Computed values

Y2Ag3 (Fdd2)
functional: r²SCAN
states at the Fermi level per eV per atom of its element (Y 4d): 1.55
states at the Fermi level per eV per atom of its element (Ag 4d): 0.062